Simulation summary

compound & symmetry & method & remark & total magnetic moment [μB/formula unit] \\
\hline
RuBr3 & C2/m & r2SCAN & another spin order may be lower & 1.0 \\
RbK2CuF6 & P21/c & r2SCAN & - & 0.00 \\
TlScO2 & Pmmn & r²SCAN+rVV10 & - & 0.00 \\
Cs3ScSiS5 & C2/m & HSE06 & - & 0.00 \\
FeIrPtGa & F-43m & r2SCAN & another spin order may be lower & 3.70 \\
FeCoB2 & Pmn21 & LDA & - & 1.04 \\
Sr2IrSi & Pnma & r2SCAN & - & 0.00 \\
SrLaRhTiO6 & P21 & revTPSS & - & 0.00 \\
ScHfTi & P-6m2 & r2SCAN & - & 0.00 \\
BaMg(TeO3)2 & Pa-3 & r2SCAN & - & 0.00 \\
KTeSe & I-42d & r²SCAN+rVV10 & - & 0.00 \\
Y2CuGe4 & Amm2 & r²SCAN+rVV10 & - & 0.00 \\
MgSnS2 & R-3m & HSE06+D3 & - & 0.00 \\
Co2FeSe4 & C2/m & r2SCAN & - & 0.00 \\
MgYCo4 & F-43m & PBEsol & - & 4.60 \\
MgAgPb & F-43m & r2SCAN & - & 0.00 \\
Ga3CrTe6 & R-3m & r²SCAN+rVV10 & - & 3.28 \\
Yb2Te5O13 & P-1 & r²SCAN+D4 & the magnetic order is undecided & 2.0 \\
KNaRe2N4 & P-3m1 & r2SCAN & - & 0.00 \\
RbCuCdTe2 & Pnma & HSE06+D3 & - & 0.00 \\
Sc4Nb4PbC6 & P2/m & r2SCAN & - & 0.00 \\
VOCl & Pmmn & r²SCAN0 & in its own antiferromagnetic order & 0.00 \\
Ti2Co5SiB2 & P4/mbm & r2SCAN & - & 3.0 \\
TiPt5P & P4/mmm & r2SCAN & the magnetic order is undecided & 0.31 \\
Zn16Nb7SbN24 & Pm & r²SCANh & - & 0.00 \\
CrAg2 & I4/mmm & rev-vdW-DF2 & - & 0.00 \\
Na2Pd4TlIn & P4/mmm & r2SCAN & - & 0.00 \\
LiIn7V7O28(ClO4) & P1 & r²SCANh & - & 0.00 \\
CaTe2 & Pnnm & r²SCAN+rVV10 & - & 0.00 \\
SrRuO3 & I4/mcm & LDA (VWN) & - & 1.22 \\
Zn5Te3Se2 & I4/mmm & r²SCAN+rVV10 & - & 0.00 \\
Tc4Fe2GeSi & R-3m & PBE & - & 0.00 \\